DFT results

r2SCAN+rVV10 predicts that InSn2Bi (Fm-3m) has a convex hull distance ΔE$_{hull}$ of 182 meV atom⁻¹, a cohesion energy of 2.87 eV per atom, a N(E$_{F}$) of 0.71 per eV per atom, a band value of the electronic specific heat coefficient of 6.68 mJ/(mol K²), a D$_{calc}$ of 8.40 g/cm^3 and a spin-orbit-corrected formation energy per atom of 0.173 eV per atom. PBEsol+DMFT gives orthorhombic AlCoRu (Pmm2, #25) (remark: not the ground state) an electronic heat capacity coefficient of 17.313 mJ/(mol K²). DFT-r2SCAN gives ScMgPdSn (F-43m) a convex hull distance ΔE$_{hull}$ of 95 meV atom⁻¹, a cohesion energy of 3.89 eV per atom, a N(E$_{F}$) of 0.35 per eV per atom, a band value of the electronic specific heat coefficient of 3.32 mJ/(mol K²), a D$_{calc}$ of 6.32 g/cm^3 and a spin-orbit-corrected formation energy per atom of -0.611 eV per atom. PBEsol+DMFT predicts that MoAs (P-6m2) (-3% uniaxial strain along [0001]) has an electronic heat capacity coefficient of 2.730 mJ/(mol K²). PBEsol+DMFT predicts that hexagonal Co$_{4}$CuPd (P$\bar{6}$, #174) has an electronic heat capacity coefficient of 166.14 mJ/(mol K²). DFT-r2SCAN gives tetragonal Ge$_{2}$HfNi$_{9}$ (P4/mmm, #123) a convex hull distance ΔE$_{hull}$ of 15 meV atom⁻¹, a cohesion energy of 4.98 eV per atom, a N(E$_{F}$) of 0.41 per eV per atom, a band value of the electronic specific heat coefficient of 11.6 mJ/(mol K²), a D$_{calc}$ of 10.21 g/cm^3 and a spin-orbit-corrected formation energy per atom of -0.316 eV per atom. PBEsol+DMFT gives Ruddlesden–Popper O$_{7}$Ru$_{2}$Sr$_{3}$ (I4/mmm, #139) an electronic heat capacity coefficient of 58.44 mJ/(mol K²). When O7Ru2Sr3 (Ccce) is measured, the Sommerfeld coefficient is 220 mJ/(mol K²) (zero magnetic field, low-temperature C/T). r2SCAN+U, quasi-harmonic to first order, at constant pressure, with the electrons' part, if any gives tetragonal spinel CoMn$_{2}$O$_{4}$ a constant-pressure heat capacity C$_{p}$ at 300 K calculated with r2SCAN+U of 135.1 J/(mol K). DFT-r2SCAN gives tetragonal Co$_{3}$Mn$_{4}$Ni (P4/mmm, #123) a convex hull distance ΔE$_{hull}$ of 50 meV atom⁻¹, a cohesion energy of 4.14 eV per atom, a N(E$_{F}$) of 0.64 per eV per atom, a band value of the electronic specific heat coefficient of 12.08 mJ/(mol K²) and a D$_{calc}$ of 8.07 g/cm^3. DFT-r2SCAN gives EuOsRhB2 (F222) a convex hull distance ΔE$_{hull}$ of 0.0 meV atom⁻¹, a cohesion energy of 6.20 eV per atom, a N(E$_{F}$) of 0.74 per eV per atom, a band value of the electronic specific heat coefficient of 8.70 mJ/(mol K²), a D$_{calc}$ of 10.35 g/cm^3 and a spin-orbit-corrected formation energy per atom of -0.572 eV per atom. DFT-r2SCAN gives tetragonal LaOS$_{2}$Te (P4/nmm, #129) a convex hull distance ΔE$_{hull}$ of 30 meV atom⁻¹, a cohesion energy of 4.71 eV per atom, a N(E$_{F}$) of 0.15 per eV per atom, a band value of the electronic specific heat coefficient of 1.80 mJ/(mol K²), a D$_{calc}$ of 5.26 g/cm^3 and a spin-orbit-corrected formation energy per atom of -1.716 eV per atom. DFT-r2SCAN gives orthorhombic BMgRu (Cmcm, #63) a convex hull distance ΔE$_{hull}$ of 54 meV atom⁻¹, a cohesion energy of 4.98 eV per atom, a N(E$_{F}$) of 0.31 per eV per atom, a band value of the electronic specific heat coefficient of 2.16 mJ/(mol K²) and a D$_{calc}$ of 5.84 g/cm^3.